Computed values

Task: estimate the r2SCAN meta-GGA result for tetragonal KHF₂.
Answer: top Γ-point phonon frequency ν_max with the long-range dipole-dipole (LO-TO) correction 1697 cm^-1

Task: estimate the MACE-MPA-0 (machine-learned potential) result for Co3 Cu5 (space group P4/mmm) (remark: without LO-TO splitting).
Answer: ω_max(Γ) 234 cm^-1

Task: estimate the r2SCAN meta-GGA result for Co2 La8 Rh3 (space group C2/m).
Answer: resistivity–mean free path product along the worst axis 47.1 ×10⁻¹⁶ Ω m²

Task: estimate the r2SCAN meta-GGA result for Al3 Co1 Cu2 Hf1 Zr2 (space group Amm2).
Answer: Hf 5d partial density of states at the Fermi level per eV per Hf atom 1.09, Zr 4d partial density of states at the Fermi level per eV per Zr atom 1.02, Co 3d partial density of states at the Fermi level per eV per Co atom 0.96, Cu 3d partial density of states at the Fermi level per eV per Cu atom 0.19 and Al 3p partial density of states at the Fermi level per eV per Al atom 0.38

Q: What does r2SCAN meta-GGA give for In1 Mg5 Sn2 (space group Immm)?
A: The DOS(EF) is 0.33 per eV per atom.

Task: estimate the r2SCAN meta-GGA result for Rb2IrTe3O12 (space group C2/m).
Answer: Te–O nearest-neighbor distance 1.89 Å, Ir–O nearest-neighbor distance 1.96 Å and Rb–O nearest-neighbor distance 2.99 Å

Q: What does r2SCAN meta-GGA give for Cu23 Yb6 (space group Fm3̄m)?
A: The formation energy is -0.15 eV per atom.

Task: estimate the r2SCAN+rVV10 result for an AlSb(100) (F4̄3m)/As₂O₅(100) (P2₁2₁2₁) junction.
Answer: interface separation energy 2.88 J m⁻², minimum interfacial distance 1.72 Å and interface dipole -1.09 eV

Q: What does r2SCAN + spin-orbit coupling give for Ga2 Ge1 Te1 (space group I4̄2d) (remark: The undoped crystal's own electrons and holes change the coefficient by 10 μV/K or more up to 10¹⁸ per cm³ at 900 K, and the second set's often at heavier doping and lower temperature too. Those values hang on the gap, and on giving electrons and holes the same relaxation time. r2SCAN usually makes a gap too narrow. HSE06 gives these bands a gap of 1.00 eV)?
A: The thermoelectric power of the undoped crystal at 600 K with density-of-states scattering is -524 μV K⁻¹ and the thermoelectric power of the undoped crystal at 900 K with density-of-states scattering is -352 μV K⁻¹.

Q: What does PET-MAD-S 1.6 (machine-learned potential) give for HgZn5S4Te2 (space group Cm)?
A: The volume is 23.4 Å³/atom.

Q: What does HSE06 hybrid DFT give for ordered BaSe₀.₂S₀.₈ (space group Immm)?
A: The theoretical E_gap is 2.99 eV.

Task: estimate the r2SCAN meta-GGA result for Y4AsN2Se (space group P2/m).
Answer: formation energy -1.84 eV per atom

Task: estimate the r2SCAN+rVV10 result for a-In₃₄.₄O₅₈.₆Zn₇ (remark: a learned potential made the glass; this method failed its lab check; its conductivities tend to be low).
Answer: thermal conductivity (Allen-Feldman, 100 K) 0.467 W/m·K, thermal conductivity (Allen-Feldman, 150 K) 0.609 W/m·K, thermal conductivity (Allen-Feldman, 200 K) 0.707 W/m·K, thermal conductivity (Allen-Feldman, 250 K) 0.772 W/m·K, thermal conductivity (Allen-Feldman, 400 K) 0.869 W/m·K and thermal conductivity (Allen-Feldman, 500 K) 0.897 W/m·K

Task: estimate the r2SCAN shifted to the HSE06 gap result for H2 Mn1 O6 Pu1 (space group Cm).
Answer: index of refraction at 589 nm along a principal axis tilted 8° from a 2.79, refractive index at 589 nm approximately along c* 2.94 and refractive index along the b axis at 589 nm 3.08

Q: What does r2SCAN+rVV10 give for C₆H₁₀S (space group C2/c)?
A: The avg. on-site spring constant k of C is 774 N/m, the avg. on-site spring constant k of H is 222 N/m and the avg. on-site spring constant k of S is 258 N/m.

Q: What does r2SCAN meta-GGA give for double perovskite Ba2ScNbO6 (space group Fm-3m)?
A: The bulk modulus B is 160 GPa.